{"formula": "Y4Al4O11", "sg": "Pm", "xc": "DFT (r2SCAN)", "volume of the unit cell [Å³]": 202.3, "number of atoms in the cell": 19, "volume per atom [Å³]": 10.65}
{"formula": "Cu3PSb", "sg": "P-6m2", "xc": "DFT-PBEsol", "volume of the conventional unit cell [Å³]": 92.21, "number of atoms in the cell": 5}
{"formula": "yttrium zinc antimonide Y2ZnSb4", "sg": "I-4m2", "xc": "DFT (r2SCAN)", "volume of the unit cell [Å³]": 372.5, "number of atoms in the cell": 14, "volume per atom [Å³]": 26.61}
{"formula": "beta-Ga2O3", "xc": "r2SCAN+rVV10", "unit cell volume (20 atoms) [Å³]": 208.4}
{"formula": "strontium calcium titanium oxide SrCaTi2O6", "sg": "P4/mmm", "xc": "DFT-PBEsol", "unit cell volume [Å³]": 116.2, "number of formula units Z": 1, "volume per atom [Å³]": 11.62}
{"formula": "lutetium scandium titanium oxide LuScTi2O7", "sg": "C2/m", "xc": "DFT (r2SCAN)", "unit cell volume (Z = 4) [Å³]": 602.9}
{"formula": "Li-Au-Sn compound LiAu4Sn", "sg": "F-43m", "xc": "DFT-PBEsol", "unit-cell volume [Å³]": 461.2, "number of atoms in the cell": 24, "volume per atom [Å³]": 19.22}
{"formula": "SrCaSnP2", "sg": "Cmc21", "xc": "PET-MAD-S 1.6 (machine-learned potential)", "unit-cell volume [Å³]": 538.1, "number of formula units Z": 4}
{"formula": "scandium boride ScB12", "sg": "I-42m", "xc": "DFT (r2SCAN)", "volume of the unit cell (26 atoms) [Å³]": 201.8}
{"formula": "Ta-Ni compound Ta3Ni", "sg": "Pm-3n", "xc": "WC", "volume of the unit cell [Å³]": 127.7, "number of formula units Z": 2}
{"formula": "Hf3Pd2Cu2As4", "sg": "Pm", "xc": "DFT (r2SCAN)", "cell volume V (Z = 1) [Å³]": 191.7}
{"formula": "Ga2Se3S2", "sg": "Cm", "xc": "MACE-MPA-0+D3(BJ) (machine-learned potential)", "unit-cell volume (Z = 2) [Å³]": 329.4}
{"formula": "Lu3ScS2Cl4", "sg": "P3m1", "xc": "r2SCAN+rVV10", "volume of the conventional unit cell (10 atoms) [Å³]": 217.7, "volume per atom [Å³]": 21.77}
{"formula": "Mn-Ni compound Mn3Ni5", "sg": "Im-3m", "xc": "DFT-PBE", "unit cell volume (16 atoms) [Å³]": 191.3, "volume per atom [Å³]": 11.96}
{"formula": "indium molybdenum oxide In2MoO6", "sg": "P321", "xc": "r2SCAN+rVV10", "conventional cell volume (27 atoms) [Å³]": 326.7}
{"formula": "yttrium ruthenium boride YRu3B2", "sg": "P6/mmm", "xc": "DFT (LDA)", "volume of the conventional unit cell (Z = 1) [Å³]": 75.33}